{"compound": "In3Sc10Te3", "space_group": "P-62m", "method": "r2SCAN", "D(EF) with spin-orbit interaction [per eV per atom]": 0.49}
{"compound": "IrCo3", "space_group": "P6_3/mmc", "method": "r2SCAN", "D(EF) with spin-orbit interaction [per eV per atom]": 0.77, "E_coh with spin-orbit coupling [eV/atom]": 5.05}
{"compound": "ZnIr3La2As4", "space_group": "P-4m2", "method": "r2SCAN", "D(EF) with spin-orbit interaction [per eV per atom]": 0.38}
{"compound": "G-phase Al16Co7Hf6", "method": "r2SCAN", "D(EF) with spin-orbit interaction [per eV per atom]": 0.57, "E_coh with spin-orbit coupling [eV/atom]": 4.88}